{"compound": "Y₃P", "space_group": "P6₃/mmc, #194", "method": "DFT-PBEsol", "unit cell volume (8 atoms) [Å³]": 225.3}
{"compound": "Mg5Ga5Al2", "space_group": "C2/m", "method": "DFT-r2SCAN", "unit cell volume [Å³]": 452.6, "number of atoms in the cell": 24, "volume per atom [Å³]": 18.86}
{"compound": "Pd3Ge", "space_group": "I4/mcm", "method": "DFT-r2SCAN", "cell volume (16 atoms) [Å³]": 238.2}
{"compound": "Au₃ScLuLa", "space_group": "I4/mmm, #139", "method": "DFT-PBEsol", "unit cell volume [Å³]": 519.3, "number of atoms in the cell": 24, "volume per atom [Å³]": 21.64}
{"compound": "Ta₄Ti", "space_group": "Fmmm, #69", "method": "DFT-PBEsol", "unit cell volume (Z = 4) [Å³]": 349.1}
{"compound": "Os8Al4Ge3Si6", "space_group": "C2/c", "method": "DFT-r2SCAN", "unit-cell volume (Z = 4) [Å³]": 1205}
{"compound": "SrNi2Sb2", "space_group": "I4/mmm", "method": "DFT-r2SCAN", "unit cell volume [Å³]": 212.8, "number of atoms in the cell": 10}
{"compound": "Mg₂YBa", "space_group": "P4/mmm, #123", "method": "DFT-r2SCAN", "unit-cell volume [Å³]": 135.4, "number of formula units Z": 1}
{"compound": "In₂Zn₃Se₆", "space_group": "R3, #146", "method": "DFT-HSE06", "unit cell volume (hexagonal axes) [Å³]": 860.0, "number of formula units Z": 3}
{"compound": "FeAg₂Si₂O₆", "space_group": "Fdd2, #43", "method": "PBE+U", "volume of the conventional unit cell [Å³]": 1256, "number of formula units Z": 8}
{"compound": "ZnMg₂O₃", "space_group": "Immm, #71", "method": "PET-OMAD-S (machine-learned potential)", "volume of the conventional unit cell [Å³]": 113.9, "number of formula units Z": 2}
{"compound": "W₂TiO₇", "space_group": "I4̄m2, #119", "method": "HSE06+D3", "cell volume (Z = 2) [Å³]": 247.2, "volume per atom [Å³]": 12.36}
{"compound": "Rb2TlHgCl5", "space_group": "Cmcm", "method": "r²SCAN+rVV10", "conventional cell volume (36 atoms) [Å³]": 1068}
{"compound": "PbGeTe₄", "space_group": "I422, #97", "method": "DFT-PBEsol", "unit cell volume [Å³]": 355.8, "number of atoms in the cell": 12, "volume per atom [Å³]": 29.65}
{"compound": "titanium disilicide (TiSi₂)", "space_group": "Fm3̄m, #225", "method": "MACE-MPA-0 (machine-learned potential)", "unit cell volume (Z = 4) [Å³]": 199.0}
{"compound": "lithium metatitanate (Li₂TiO₃)", "space_group": "Cmmm, #65", "method": "rigid-ion Morse (force field)", "unit-cell volume [Å³]": 114.6, "number of atoms in the cell": 12, "volume per atom [Å³]": 9.547}